PBEsol+SOC predicts that tetragonal Co5 Mn1 Ni2 [I4/mmm] (remark: another spin order may be lower) has a total magnetic moment of 12.33 μB per formula unit.

N12 predicts that Ti4Fe2IrRh [P4/mmm] (remark: another spin order may be lower) has a magnetic moment of 1.32 μB/formula unit.

r²SCAN gives cubic Ca3 In1 Te4 [Pm-3m] a magnetic moment per formula unit of 0.00 μB.

r2SCAN+rVV10 gives trigonal Ge2 Hf1 N4 [P-3m1] a magnetic moment per formula unit of 0.00 μB.

r²SCAN predicts that orthorhombic Fe1 Hf3 [Immm] has a magnetic moment of 0.00 μB per formula unit.

r²SCAN gives rhombohedral Ti4CH3 [R-3m] a net moment per formula unit of 0.00 μB.

GGA-PBE gives RhBe4B [R3m] a total spin moment of 0.00 μB per formula unit.

r²SCAN predicts that orthorhombic B1 Cu1 Se2 [Pna2_1] has a net moment per formula unit of 0.00 μB.

r²SCAN gives monoclinic Fe10 Si1 Sn1 [C2/m] (remark: another spin order may be lower) a net magnetic moment per f.u. of 25.54 μB.

r2SCAN+SOC gives L12 FePd3 [Pm-3m] a net magnetic moment of 4.41 μB per formula unit.

r²SCAN gives orthorhombic Co1 Ni8 [Cmcm] a magnetic moment per formula unit of 7.69 μB.

r²SCAN gives orthorhombic Ge2 Mn1 [Fmmm] (remark: another spin order may be lower) a magnetic moment of 2.87 μB per formula unit.

r2SCAN+rVV10 predicts that monoclinic Se3 Sn1 [P2] has a net magnetic moment of 0.00 μB per formula unit.

GGA-PBEsol predicts that tetragonal Fe2 Si1 Zn1 [P4/mmm] (remark: another spin order may be lower) has a magnetic moment per formula unit of 1.35 μB.

r²SCAN predicts that orthorhombic Cl3 Eu1 Rb1 [Pnma] has a magnetic moment per formula unit of 7.0 μB.

r²SCAN predicts that monoclinic Mg1 O11 Sb4 [C2] has a net magnetic moment of 0.00 μB/formula unit.

r2SCAN+rVV10 gives monoclinic Au1 Cs1 S2 Te1 [C2/c] a net moment of 0.00 μB/formula unit.

r2SCAN+rVV10 predicts that rhombohedral Eu1 S2 Sr1 [R-3m] (remark: the magnetic order is undecided) has a magnetic moment per formula unit of 7.0 μB.

r²SCAN gives trigonal B1 Mg2 [P-3m1] a net moment per formula unit of 0.00 μB.

r2SCAN+rVV10 predicts that rhombohedral Cl1 Cs1 F2 [R-3m] has a magnetic moment of 0.00 μB per formula unit.

r2SCAN+rVV10 predicts that Ni2CuZn [I4/mmm] has a magnetic moment of 0.00 μB per formula unit.

PBE+U predicts that orthorhombic Ca1 Gd1 Pt1 Si3 [Fmmm] has a total spin moment of 0.00 μB per formula unit.

r2SCAN+D4 gives rhombohedral zirconium diselenide [R-3m] a total magnetic moment of 0.00 μB/formula unit.

r²SCAN predicts that trigonal B1 Cl1 K4 N2 [P321] has a magnetic moment of 0.00 μB per formula unit.

r²SCAN gives orthorhombic Al1 Fe3 Mn4 [Fmmm] a magnetic moment of 4.55 μB/formula unit.

vdW-DF-cx predicts that rhombohedral Cr3 O6 Ti1 [R3] (remark: another spin order may be lower) has a total spin moment of 2.00 μB/formula unit.

GGA-PBEsol predicts that tetragonal Fe1 Ni3 V2 [P4/mmm] (remark: another spin order may be lower) has a net moment of 3.05 μB/formula unit.

PBE+U predicts that tetragonal F7 K2 Rb1 V1 [P4/mbm] (remark: another spin order may be lower) has a total magnetic moment per formula unit of 1.00 μB.

r²SCAN predicts that tetragonal Co3 Fe2 Pt3 [P-4m2] (remark: another spin order may be lower) has a net moment per formula unit of 12.90 μB.

r²SCAN predicts that TlMgBr3 [Cmcm] has a net moment of 0.00 μB/formula unit.

HSE predicts that tetragonal Bi1 Co2 O6 [P4_2/mnm] (remark: the magnetic order is undecided) has a magnetic moment of 3.00 μB/formula unit.

r2SCAN+U predicts that monoclinic F3 Fe1 Na2 O4 S1 [P2_1/m] has a total magnetic moment per formula unit of 0.00 μB.